Calculated properties

## Ba5CaMg3 (space group P63/mcm)
DFT-r2SCAN results
magnetic moment per formula unit: 0.91 μB

## KCuZnS₂ (space group I4̄m2, #119)
r2SCAN+rVV10 results
net moment m per formula unit: 0.00 μ_B

## HgSiSe₃ (space group P2₁, #4)
r2SCAN+rVV10 results
net moment m per formula unit: 0.00 μ_B

## Fe₂CoPd (space group Cmcm, #63)
DFT-PBEsol results
remark: another spin order may be lower
magnetic moment: 7.36 μB per formula unit

## ZrRu2Zn (space group Fm-3m)
r2SCAN+rVV10 results
magnetic moment: 0.00 μB per formula unit

## Hg2ZnS3 (space group P212121)
r2SCAN+rVV10 results
magnetic moment: 0.00 μB per formula unit

## proustite (silver thioarsenite)
DFT-r2SCAN results
total magnetic moment: 0.00 μB/formula unit

## Tb₆AuSb₅ (space group C2/m, #12)
DFT-r2SCAN results
remark: 4f moments left out
magnetic moment: 0.00 μB per formula unit

## NaSiB (space group P63/mmc)
DFT-r2SCAN results
net moment m per formula unit: 0.00 μ_B

## Fe₅B₂Ga (space group I4/mcm, #140)
DFT-PBEsol results
magnetic moment: 8.99 μB/formula unit

## Bi₄Te₃Se₃ (space group R3̄m, #166)
r2SCAN+rVV10 results
magnetic moment: 0.00 μB/formula unit

## MnCoPtNi5 (space group Pmmm)
DFT-PBE results
remark: another spin order may be lower
total magnetic moment per formula unit: 8.44 μB

## NiNbO₃ (space group R3̄c, #167)
DFT (LDA) results
remark: another spin order may be lower
net magnetisation: 1.00 μB per formula unit

## K₄AtO₅ (space group I4, #79)
DFT-r2SCAN results
net magnetic moment: 0.00 μB per formula unit

## CdIn2GeN4 (space group Pmn21)
DFT-r2SCAN results
magnetic moment per formula unit: 0.00 μB

## RuFeO₃ (space group Amm2, #38)
optB88-vdW results
remark: not the ground state
total magnetic moment per formula unit: 3.04 μB

## MnFePd2 (space group P4/mmm)
DFT-PBE results
remark: not the ground state; doubtful
magnetic moment per formula unit: 7.59 μB

## AuNiF₆ (space group P3̄, #147)
DFT-HSE06 results
remark: another spin order may be lower
net magnetic moment: 1.00 μB/formula unit

## ZnNi₂O₄ (space group Imma, #74)
DFT-PBEsol results
remark: other calculations of this phase find no net moment
magnetic moment per formula unit: 0.82 μB

## cuprous chromite (space group Cmcm, #63)
DFT-r2SCAN results
net moment m per formula unit: 0.00 μ_B

## LiGe₃N₄ (space group Aea2, #41)
r2SCAN+rVV10 results
net magnetic moment: 0.00 μB per formula unit

## manganese aluminum (space group Pm3̄m, #221)
DFT-r2SCAN results
remark: another spin order may be lower
net moment m per formula unit: 3.19 μ_B

## MgNi7Al16O32 (space group Cm)
r2SCAN+U results
magnetic moment: 2.00 μB per formula unit

## Sr2NH (space group R-3m)
DFT-r2SCAN results
net moment m per formula unit: 0.00 μ_B